* orthorhombic BaCoIrAs2 in No. 22: PET-OMat-S (machine-learned potential) highest zone-centre vibration of the computed cell 250.6 cm⁻¹, energy of mixing from BaIr2As2 and BaCo2As2 in the I4/mmm structure 16.80 meV/atom
* orthorhombic Cs2ZnSn in No. 63: HSE06 highest zone-centre vibration of the computed cell 226.4 cm⁻¹